First-principles data

r²SCAN gives Ba2HIO6 [Cm] a D_calc of 5.61 g/cm³, an E_hull (compound itself excluded from the hull) of 1 meV/atom and a cohesive energy of 4.23 eV per atom.
GGA-PBE gives Hf3Ir3Ge2 [Cmcm] a D_calc of 14.64 g/cm³, an E_hull (compound itself excluded from the hull) of 130 meV/atom, a cohesive energy of 6.80 eV per atom and an electronic DOS g(E_F) of 0.65 per eV per atom.
In experiments on TaS2 (P63/mmc), the density is 6.86 g/cm³ (hexagonal). optB86b-vdW gives 2H-TaS2 [No. 194] a D_calc of 7.09 g/cm³ and an electronic DOS g(E_F) of 0.79 per eV per atom.
r²SCAN predicts that AlV2BO8 [No. 5] has a D_calc of 2.38 g/cm³, an E_hull (compound itself excluded from the hull) of 38 meV/atom and a cohesive energy of 6.13 eV per atom.
In experiments on PtAl2 (Fm-3m), the density is 7.963 g/cm³ (X-ray). r²SCAN predicts that fluorite-type PtAl2 has a D_calc of 8.03 g/cm³ and an electronic DOS g(E_F) of 0.38 per eV per atom.
r²SCAN predicts that K3LuSi2O6(OH)2 [P-1] has a D_calc of 3.76 g/cm³, an E_hull (compound itself excluded from the hull) of -3 meV/atom and a cohesive energy of 5.31 eV per atom.
HSE06+D3 predicts that Pt6S5Br2 [No. 44] has a D_calc of 9.72 g/cm³ and an E_hull (compound itself excluded from the hull) of 195 meV/atom.
r2SCAN+rVV10 gives KMg4As3 [No. 123] a D_calc of 2.99 g/cm³ and a cohesive energy of 2.95 eV per atom.
r²SCAN gives KNa2Tl2 [No. 166] a D_calc of 5.43 g/cm³, an E_hull (compound itself excluded from the hull) of 51 meV/atom, a cohesive energy of 1.55 eV per atom and an electronic DOS g(E_F) of 0.45 per eV per atom.
r2SCAN+U predicts that NaCaCrF6 [No. 163] has a D_calc of 3.17 g/cm³ and an E_hull (compound itself excluded from the hull) of 2 meV/atom.
r2SCAN+U predicts that BaCrReO6 [No. 149] has a D_calc of 5.94 g/cm³.
Experimentally, CuAlO2 (rhombohedral, R-3m) has a density of 5.104 g/cm³ (X-ray). GGA-PBE gives 2H delafossite CuAlO2 a D_calc of 4.96 g/cm³, an E_hull (compound itself excluded from the hull) of -34 meV/atom and a cohesive energy of 5.34 eV per atom.
Experimentally, GdVO3 (Pnma) has a density of 7.41 g/cm³ (perovskite, from unit-cell volume). r²SCAN gives perovskite GdVO3 a D_calc of 7.40 g/cm³, an E_hull (compound itself excluded from the hull) of -65 meV/atom and a cohesive energy of 6.69 eV per atom.
r²SCAN gives NaInAl2Se4 [No. 97] a D_calc of 4.26 g/cm³, an E_hull (compound itself excluded from the hull) of 51 meV/atom and a cohesive energy of 3.58 eV per atom.
r²SCAN gives Ni5Al6Si4 [No. 139] a D_calc of 4.48 g/cm³, an E_hull (compound itself excluded from the hull) of 36 meV/atom, a cohesive energy of 4.70 eV per atom and an electronic DOS g(E_F) of 0.33 per eV per atom.
r²SCAN gives Fe3GaSe6 [P63] a D_calc of 4.77 g/cm³ and a cohesive energy of 3.54 eV per atom.
r²SCAN gives Ti6OsSi [No. 200] a D_calc of 6.68 g/cm³, a cohesive energy of 5.51 eV per atom and an electronic DOS g(E_F) of 0.67 per eV per atom.
r2SCAN+U predicts that Mn3CrO6 [No. 1] has a D_calc of 5.07 g/cm³, an E_hull (compound itself excluded from the hull) of 72 meV/atom and an electronic DOS g(E_F) of 0.09 per eV per atom.
r²SCAN predicts that Ba3Re2O9 [No. 166] has a D_calc of 7.87 g/cm³, an E_hull (compound itself excluded from the hull) of -22 meV/atom, a cohesive energy of 5.85 eV per atom and an electronic DOS g(E_F) of 0.23 per eV per atom.
vdW-DF3-opt2 gives Hg3NbOF5 [No. 8] a D_calc of 6.99 g/cm³ and an E_hull (compound itself excluded from the hull) of 13 meV/atom.
GGA-PBEsol predicts that CrNbN [P4/nmm] has a D_calc of 8.07 g/cm³ and an electronic DOS g(E_F) of 0.38 per eV per atom.
r²SCAN gives La2MnGaO6 [No. 139] a D_calc of 7.00 g/cm³, a cohesive energy of 6.01 eV per atom and an electronic DOS g(E_F) of 0.01 per eV per atom.
r²SCAN predicts that La2AlO3N [I4mm] has a D_calc of 6.72 g/cm³, an E_hull (compound itself excluded from the hull) of 50 meV/atom and a cohesive energy of 6.58 eV per atom.
r²SCAN predicts that NbPtSi [No. 62] has a D_calc of 11.52 g/cm³, an E_hull (compound itself excluded from the hull) of -108 meV/atom, a cohesive energy of 6.46 eV per atom and an electronic DOS g(E_F) of 0.49 per eV per atom.